Calculations on Zr4CdSnC2 (P-6m2) with DFT (PBE) yield a conventional cell volume (Z = 1) of 146.8 Å³ and a volume per atom of 18.35 Å³.

Calculations on VFe2Co (P4/mmm) with MACE-MPA-0 (machine-learned potential) yield a volume of the conventional unit cell of 47.49 Å³, a number of formula units Z of 1 and a volume per atom of 11.87 Å³.

Calculations on Ag with DFT (PBE) yield a cell volume (4 atoms) of 71.30 Å³.

Calculations on U3O8 (P-62m) with DFT (PBEsol) yield a volume of the unit cell (11 atoms) of 163.3 Å³ and a volume per atom of 14.84 Å³.

Calculations on Zr6Co2Sn (Immm) with DFT (r2SCAN) yield a cell volume of 735.5 Å³ and a number of atoms in the cell of 36.

Calculations on ordered Hf0.75Ti0.25O2 (I-42m) with SevenNet-l3i5 (machine-learned potential) yield a unit cell volume (24 atoms) of 265.3 Å³.

Calculations on CeCmBr6 (Amm2) with r2SCAN+rVV10 yield a unit cell volume (16 atoms) of 476.2 Å³.

With PET-MAD-S 1.6+D3(BJ) (machine-learned potential), we obtain for CuInSnTe2Se2 (P1) a unit cell volume of 204.1 Å³ and a number of formula units Z of 1.

With DFT (PBEsol), we obtain for AgSi3 (P-6m2) a volume of the conventional unit cell of 60.39 Å³ and a number of formula units Z of 1.

Calculations on In3GaNSb3 (Amm2) with PET-MAD-S 1.6 (machine-learned potential) yield a volume of the unit cell (16 atoms) of 444.3 Å³.

Calculations on Y3Hg2Ga (P4/mmm) with mBEEF yield a cell volume V of 148.1 Å³ and a number of formula units Z of 1.

Calculations on SiN2O7 (P-1) with HSE06+D3 yield a unit cell volume of 569.2 Å³ and a number of formula units Z of 4.

Calculations on NaCaInF6 (P3) with hybrid DFT (HSE06) yield a volume of the conventional unit cell (Z = 1) of 106.0 Å³.

With r2SCAN+U, we obtain for Na2Cu5Si4O14 (P-1) a volume of the conventional unit cell of 295.0 Å³ and a number of formula units Z of 1.

With DFT (r2SCAN), we obtain for CoAuBi3 (P2_1/m) a volume of the conventional unit cell of 247.8 Å³ and a number of formula units Z of 2.

With PET-OMat-S (machine-learned potential), we obtain for Ga2Al3SbAs4 (I-4m2) a cell volume V (20 atoms) of 498.6 Å³ and a volume per atom of 24.93 Å³.

With DFT (LDA), we obtain for fcc Ti a cell volume of 64.51 Å³ and a number of atoms in the cell of 4.

With SevenNet-0 (machine-learned potential), we obtain for Sn2Si3C4Ge (Imm2) a cell volume of 286.9 Å³ and a number of formula units Z of 2.

Calculations on HfZrGe2O8 (Cm) with DFT (PBEsol) yield a volume of the unit cell of 294.2 Å³ and a number of formula units Z of 2.

With DFT (r2SCAN), we obtain for Mg4RhCd (P4/mmm) a conventional cell volume of 113.5 Å³, a number of formula units Z of 1 and a volume per atom of 18.91 Å³.

Calculations on BaAl4Se7 (Pc) with HSEsol yield a unit-cell volume of 620.9 Å³, a number of atoms in the cell of 24 and a volume per atom of 25.87 Å³.

Calculations on Cu3AsS4 (P-43m) with DFT (PBE) yield a unit cell volume of 188.9 Å³ and a number of formula units Z of 1.

With r2SCAN+U+rVV10, we obtain for CoBr2·4H2O (P2_1/c) a cell volume (Z = 2) of 337.8 Å³ and a volume per atom of 11.26 Å³.

With r2SCAN+rVV10, we obtain for cubic K3Sb a unit-cell volume (Z = 4) of 589.0 Å³.

With DFT (r2SCAN), we obtain for MgIn2Se4 (P-42m) a cell volume (Z = 1) of 201.0 Å³.

With r2SCAN+D3(BJ), we obtain for Y2Bi2Se3Te3 (Cm) a unit cell volume (20 atoms) of 627.2 Å³.

With r2SCAN+U+rVV10, we obtain for V2O5 (P2_1/m) a unit cell volume of 340.8 Å³ and a number of formula units Z of 4.

Calculations on HgCd2SSe2 (P1) with hybrid DFT (HSE06) yield a cell volume of 167.6 Å³, a number of atoms in the cell of 6 and a volume per atom of 27.93 Å³.

With MACE-MPA-0 (machine-learned potential), we obtain for chalcopyrite CuInS2 (I-42d) a volume of the conventional unit cell of 350.9 Å³ and a number of formula units Z of 4.

Calculations on CuIn (R-3m) with DFT (PBE) yield a volume of the conventional unit cell (hexagonal axes, 6 atoms) of 111.3 Å³.

With DFT (PBEsol), we obtain for ScRhSb (F-43m) a unit cell volume (12 atoms) of 243.1 Å³.

With Stillinger-Weber (force field), we obtain for ordered HgTe0.5S0.5 (P-4m2) a unit cell volume (4 atoms) of 116.3 Å³.